Within r2SCAN+rVV10, Y<sub>4</sub>CO in P2/m is found to have a number of electrons in occupied 4d states per Y atom of 1.9, an yttrium 4d band centre (filled states only, Fermi level at zero) of -1.84 eV, a number of electrons in occupied 2p states per C atom of 3.3, a carbon 2p band centre (filled states only, Fermi level at zero) of -2.26 eV, a number of electrons in occupied 2p states per O atom of 4.9 and an oxygen 2p band centre (filled states only, Fermi level at zero) of -5.79 eV.

Within DFT (r2SCAN), Ag<sub>3</sub>In<sub>2</sub>Ga<sub>2</sub> in C2/m is found to have a number of electrons in occupied 4s states per Ga atom of 1.3, a gallium 4s band centre (filled states only, Fermi level at zero) of -6.24 eV, a number of electrons in occupied 4p states per Ga atom of 2.2 and a gallium 4p band centre (filled states only, Fermi level at zero) of -3.53 eV.

ZnB2S4O16 in P21/c was studied in DFT (r2SCAN), where its number of electrons in occupied 2p states per O atom equals 4.8 and its normalized first moment of the occupied O 2p projected density of states about the VBM equals -3.27 eV.

CsNa2I3 in Immm was studied in r2SCAN+rVV10, where its number of electrons in occupied 5p states per Cs atom equals 6.0, its normalized first moment of the occupied Cs 5p projected density of states about the VBM equals -7.15 eV, its number of electrons in occupied 5p states per I atom equals 5.7 and its normalized first moment of the occupied I 5p projected density of states about the VBM equals -0.87 eV.

Within DFT (r2SCAN), Au<sub>5</sub>GeSb<sub>4</sub> in I4/mmm is found to have a number of electrons in occupied 5d states per Au atom of 9.6, a gold 5d band centre (filled states only, Fermi level at zero) of -4.89 eV, a number of electrons in occupied 4s states per Ge atom of 1.8, a germanium 4s band centre (filled states only, Fermi level at zero) of -8.05 eV, a number of electrons in occupied 4p states per Ge atom of 2.6 and a germanium 4p band centre (filled states only, Fermi level at zero) of -3.34 eV.

Within DFT (r2SCAN), BaCdPH in R-3m is found to have a number of electrons in occupied 5p states per Ba atom of 6.0, a normalized first moment of the occupied Ba 5p projected density of states about the VBM of -13.00 eV, a number of electrons in occupied 4d states per Cd atom of 10, a normalized first moment of the occupied Cd 4d projected density of states about the VBM of -8.39 eV, a number of electrons in occupied 3p states per P atom of 4.8 and a normalized first moment of the occupied P 3p projected density of states about the VBM of -1.52 eV.

Sc<sub>2</sub>Mg<sub>3</sub>Ag<sub>2</sub>Au in P-4m2 was studied in DFT (r2SCAN), where its number of electrons in occupied 3d states per Sc atom equals 2.1, its scandium 3d band centre (filled states only, Fermi level at zero) equals -1.62 eV, its number of electrons in occupied 4d states per Ag atom equals 9.8, its silver 4d band centre (filled states only, Fermi level at zero) equals -5.21 eV, its number of electrons in occupied 5d states per Au atom equals 9.7 and its gold 5d band centre (filled states only, Fermi level at zero) equals -5.06 eV.

AuZn15 in P-6m2 was studied in DFT (r2SCAN), where its number of electrons in occupied 5d states per Au atom equals 9.8, its gold 5d band centre (filled states only, Fermi level at zero) equals -5.78 eV, its number of electrons in occupied 3d states per Zn atom equals 10 and its zinc 3d band centre (filled states only, Fermi level at zero) equals -8.15 eV.

Within DFT (r2SCAN), La<sub>5</sub>Ag<sub>5</sub>Zn<sub>2</sub> in C2/m is found to have a number of electrons in occupied 5d states per La atom of 2.4, a lanthanum 5d band centre (filled states only, Fermi level at zero) of -1.71 eV, a number of electrons in occupied 4f states per La atom of 0.1, a lanthanum 4f band centre (filled states only, Fermi level at zero) of -1.54 eV, a number of electrons in occupied 4d states per Ag atom of 9.7 and a silver 4d band centre (filled states only, Fermi level at zero) of -5.17 eV.

Within r2SCAN+rVV10, Na<sub>3</sub>LaY<sub>2</sub>Te<sub>6</sub> in C2/m is found to have a number of electrons in occupied 5p states per Te atom of 4.8 and a normalized first moment of the occupied Te 5p projected density of states about the VBM of -1.64 eV.

NaUBr<sub>4</sub> in C2/m was studied in r2SCAN+rVV10, where its number of electrons in occupied 6d states per U atom equals 1.7, its number of electrons in occupied 5f states per U atom equals 3.3, its normalized first moment of the occupied U 5f projected density of states about the VBM equals -0.22 eV, its number of electrons in occupied 4p states per Br atom equals 5.4 and its normalized first moment of the occupied Br 4p projected density of states about the VBM equals -4.00 eV.

Within DFT (r2SCAN), YNiCu11 in C2/m is found to have a number of electrons in occupied 4d states per Y atom of 2.2, an yttrium 4d band centre (filled states only, Fermi level at zero) of -3.04 eV, a number of electrons in occupied 3d states per Ni atom of 9.0, a nickel 3d band centre (filled states only, Fermi level at zero) of -1.68 eV, a number of electrons in occupied 3d states per Cu atom of 9.8 and a copper 3d band centre (filled states only, Fermi level at zero) of -3.10 eV.